Crystal, Symmetry, Method, Cell volume V (Z = 3) [Å³]
RbAg2SbS4, P3221, r2SCAN0, 645.4